1. Hf<sub>2</sub>CSn (R-3m, No. 166): r2SCAN crystal density 11.55 g/cc, mean nearest-neighbour distance 2.479 angstrom, a 3.353 angstrom, cell length c 21.61 angstrom, average nearest-neighbor distance at the 3-coordinate Hf site 2.276 angstrom [experiment: Hf2CSn (P63/mmc): density = 11.8 g/cm³]
2. Mg<sub>2</sub>Zn<sub>2</sub>NiO<sub>5</sub> (R-3m, No. 166): HSE06 cell volume per atom 9.4 Å³/atom
3. Ti<sub>8</sub>Ta<sub>18</sub>Mn (Im-3m, No. 229), double counting: fixed, bands: r2scan, kelvin: 600: r2SCAN+DMFT at 600 K with a fixed double counting, paramagnetic gap in the paramagnetic DMFT spectral function 0.0 eV, DMFT mass enhancement 1.21, linear specific-heat coefficient γ (DMFT, per f.u.) 150.9 mJ/(mol K²), DMFT local moment m<sub>loc</sub> on long timescales 1.64 μ_B, instantaneous local moment (DFT+DMFT) 2.53 μ_B
4. MoRu<sub>7</sub> (P-6m2, No. 187): r2SCAN average phonon frequency of the Mo atoms 192 cm^-1, average phonon frequency of the Ru atoms 193 cm^-1
5. CrPd<sub>14</sub>Ga (P4/mmm, No. 123): r2SCAN worst-axis resistivity scaling figure of merit ρ<sub>0</sub> × λ 10.4 ×10⁻¹⁶ Ω m², current spin polarization 3 %
6. BiScO3 (C2/c): an optimally tuned hybrid with spin-orbit coupling computed electronic band gap 3.94 eV
7. MgCd3S2Se2 (R3m): PBEsol min. optical phonon freq. at Γ (imag. as negative) 28.85 cm^-1
8. TiCoGa (P-62m, No. 189): r2SCAN Ti 3d partial density of states at the Fermi level per eV per Ti atom 0.60, Co 3d partial density of states at the Fermi level per eV per Co atom 0.50, Ga 4s partial density of states at the Fermi level per eV per Ga atom 0.012, Ga 4p partial density of states at the Fermi level per eV per Ga atom 0.30
9. a-Si<sub>0.7</sub>Ta<sub>0.3</sub>O<sub>1.84</sub>N<sub>0.2</sub> deposited on 4H-SiC: r2SCAN with hybrid band edges (remark: a learned potential made the glass; this method failed a lab check: barrier for electrons) barrier height for electrons going from 4H-SiC to Si<sub>0.7</sub>Ta<sub>0.3</sub>O<sub>1.84</sub>N<sub>0.2</sub> 1.713 eV
10. Ca<sub>2</sub>CuGa (Fm-3m, No. 225): PET-OMat-S (machine-learned potential) min. optical phonon freq. at Γ (imag. as negative) 63.67 cm^-1
11. ScZrTi<sub>2</sub>As<sub>2</sub> (I4mm, No. 107), at the lattice parameters of ScZrTi<sub>2</sub>Sb<sub>2</sub>: LDA electronic density of states near the Fermi level (within about 0.2 eV) 0.835 states/eV per atom
12. Ga4Sb3As (P-43m), Dy on Ga's site, in the growth that favours it most: r2SCAN+rVV10 with HSE06 band edges midgap formation energy 2.70 eV
13. molybdenite (MoS<sub>2</sub>) (P6<sub>3</sub>/mmc, No. 194), Si-for-Mo substitution: r2SCAN+rVV10 with HSE06 band edges zero-phonon line for hole capture in charge state -2 0.81 eV, relaxation energy for hole capture in charge state -2 0.03 eV, luminescence band maximum for radiative capture of a hole by the defect with charge -2 0.78 eV, free-to-bound emission linewidth at 300 K (hole capture in charge state -2) 0.10 eV
14. quartz (SiO<sub>2</sub>) (P3<sub>2</sub>21, No. 154), K interstitial: HSE06 (remark: shallow levels aren't counted) highest charge state in which the defect is stable 1 e
15. YSc3Ag4 (P4/mmm): r2SCAN 400–700 nm absorption cross section per volume of a sphere in water in the small-particle limit 29 μm²/μm³, 700–1350 nm absorption cross section per volume of a sphere in water in the small-particle limit 9.5 μm²/μm³
16. ordered Sn<sub>0.1875</sub>Si<sub>0.3125</sub>Ge<sub>0.5</sub> (Pm, No. 6), Al-for-Si substitution (site 3 of 5), on 1 of 10 sublattice sites: PBEsol computed energy of the lowest unoccupied state relative to the highest occupied state 0.000 eV
17. crystalline Ni3Ta on amorphous HfO2: r2SCAN with HSE06 band edges (remark: a learned potential made the glass; doubtful) p-type Schottky barrier 3.806 eV
18. ScNiRhSi<sub>2</sub> (I-4m2, No. 119): r2SCAN C<sub>11</sub> 238 GPa, C<sub>12</sub> 106 GPa, C<sub>13</sub> 130 GPa, C<sub>33</sub> 289 GPa, C<sub>44</sub> 81.7 GPa, C<sub>66</sub> 88.4 GPa
19. amorphous Al<sub>0.9</sub>Sc<sub>0.1</sub>O<sub>0.965</sub>N<sub>0.357</sub>: r2SCAN+rVV10 (remark: a learned potential made the glass; this method failed its lab check; its conductivities tend to be low) Allen–Feldman thermal conductivity κ<sub>AF</sub> at 300 K 1.49 W m-1 K-1, thermal diffusivity coefficient at 300 K 0.609 mm²/s
20. Ta<sub>2</sub>WRu (Fm-3m, No. 225): PBEsol (remark: doubtful: two programs disagree under PBEsol) λ<sub>e</sub>-ph 0.128
21. PaSnBr<sub>6</sub> (C2/m, No. 12): r2SCAN+rVV10 m<sub>e</sub>* 6.90 mₑ
22. SrCaPd<sub>5</sub>Ge<sub>2</sub> (P4/mmm, No. 123): r2SCAN real permittivity ε′ at 633 nm -4.4, optical dielectric constant (imaginary part, 633 nm) 16
23. Cs3YF6 (I4/mmm), (110) surface, ending in half a plane of Cs over 2 F, from the bulk band edges: r2SCAN surface EA 0.13 eV
24. CeAm<sub>2</sub>O<sub>6</sub> (P-3m1, No. 164): r2SCAN computed band gap with SOC 0.00 eV